Calculated properties

At the r2SCAN with HSE06 band edges level, crystalline Ir3Pt on amorphous HfO2 with 4.5 O/nm² between them (remark: a learned potential made the glass; doubtful) shows a hole Schottky barrier of 2.144 eV.